Calculated properties

| Formula | Space group | Theory | Remark | Result |
|---|---|---|---|---|
| SSeTeZn3 | P3m1 | PBEsol | - | cell volume V 138.2 Å³; number of atoms in the cell 6; volume per atom 23.04 Å³ |
| HfIrSi | P-62m | r²SCAN | - | volume of the unit cell (Z = 3) 140.7 Å³; volume per atom 15.63 Å³ |
| Fr3HI2 | P-3m1 | PET-MAD-S 1.6+D3(BJ) (machine-learned potential) | - | volume of the unit cell 293.8 Å³; number of formula units Z 1 |
| Sn2CSi5 | P-42m | SevenNet-0 (machine-learned potential) | - | conventional cell volume (8 atoms) 160.5 Å³ |
| doubly ordered perovskite MnNaNdO6W | - | r2SCAN+U | - | conventional cell volume (Z = 2) 246.6 Å³; volume per atom 12.33 Å³ |
| AgBa2F2LiTe2 | P-4m2 | PBEsol | - | volume of the unit cell 192.3 Å³; number of atoms in the cell 8 |
| titanium(IV) oxide | P63/mmc | PBE | - | unit cell volume (Z = 4) 296.7 Å³; volume per atom 24.73 Å³ |
| AgC2Cs | P42/mmc | vdW-DF2 | - | volume of the unit cell 256.1 Å³; number of formula units Z 2 |
| SrAl2SiO3N2 | P212121 | r²SCAN | - | cell volume 454.3 Å³; number of formula units Z 4 |
| CH2ClI | Pna21 | r2SCAN+rVV10 | - | unit-cell volume (Z = 8) 772.8 Å³ |
| Ag3Pt4 | I4/mmm | PBEsol | - | unit cell volume (14 atoms) 218.7 Å³ |
| Ag2CuO4P | P21/m | r2SCAN+rVV10 | - | unit cell volume (16 atoms) 200.3 Å³; volume per atom 12.52 Å³ |
| BaMnSb2 | I4/mmm | PBEsol | - | conventional cell volume 463.5 Å³; number of atoms in the cell 16 |
| O6V5 | P-1 | r2SCAN+U | - | volume of the unit cell (11 atoms) 113.4 Å³; volume per atom 10.31 Å³ |
| Ba2ZrSnO6 | I4/m | PET-MAD-S 1.6 (machine-learned potential) | - | conventional cell volume (20 atoms) 289.5 Å³ |
| lead disulfide | P4/nmm | HSE06 | - | unit cell volume (6 atoms) 134.2 Å³ |
| CaO6PbTi2 | R3 | r2SCAN+rVV10 | - | unit cell volume (hexagonal axes, 30 atoms) 353.7 Å³; volume per atom 11.79 Å³ |
| BiO6Sn2Ta | R-3 | r²SCAN | - | cell volume (hexagonal axes, Z = 3) 442.2 Å³ |
| EuGeIr | Pnma | PBE+U | - | cell volume V 246.4 Å³; number of atoms in the cell 12; volume per atom 20.53 Å³ |
| Hg4SeTe4Zn | R3m | Stillinger-Weber (force field) | - | conventional cell volume (hexagonal axes) 942.0 Å³; number of formula units Z 3 |
| TaNb | Pm-3m | PW91 | - | unit cell volume 36.69 Å³; number of formula units Z 1 |
| NaRhSe2 | R-3m | PBEsol | - | unit cell volume (hexagonal axes) 240.9 Å³; number of atoms in the cell 12 |
| Sc2InGaSe6 | R3 | vdW-DF-cx | - | unit cell volume (hexagonal axes, 30 atoms) 722.8 Å³ |
| CrIr3 | Pm-3m | MACE-MPA-0 (machine-learned potential) | - | unit-cell volume (Z = 1) 56.03 Å³ |
| Ba4NiO5 | P4/nmm | r²SCAN | - | cell volume 373.4 Å³; number of formula units Z 2 |
| Ni8Sn | I4/mmm | r²SCAN | - | unit cell volume 206.3 Å³; number of atoms in the cell 18 |
| AsCaCuN | P4/nmm | r2SCAN+SOC | - | cell volume 125.2 Å³; number of atoms in the cell 8 |
| AgInSn | P63mc | r²SCAN | - | unit-cell volume (6 atoms) 146.5 Å³ |
| C3Ge2Si5 | Imm2 | PBE | - | unit cell volume (20 atoms) 299.2 Å³; volume per atom 14.96 Å³ |
| PtN2O2 | R-3m | LDA | doubtful: it relaxed to a cell whose proportions differ from the given one's by over 8% | volume of the unit cell (hexagonal axes) 185.2 Å³; number of formula units Z 3 |
| AsIn4P3 | Pm | PBE | - | volume of the conventional unit cell 217.1 Å³; number of formula units Z 1 |
| NiRu3 | P-6m2 | PBEsol | - | volume of the unit cell (Z = 1) 50.95 Å³ |